Within PET-OMat-S+D3(BJ) (machine-learned potential), CdMg₂HgS₃Se (Amm2, #38) is found to have a unit cell volume (16 atoms) of 394.9 Å³.
Within hybrid DFT (HSE06), Sc₂Co₂GeSi (P4mm, #99) is found to have a unit cell volume (6 atoms) of 92.09 Å³.